Calculated properties

We ran r2SCAN+D3(BJ)-ATM on rubidium scandium oxide (RbScO2) (P6_3/mmc, hexagonal) and found that its unit cell volume (Z = 2) is 116.0 Å³ and its volume per atom is 14.49 Å³.